We ran r2SCAN on Na2SnF6 (P42/mnm) and found that its effective mass of holes in the a–b plane is 7.4 mₑ and its effective mass of holes in the c direction is 11 mₑ.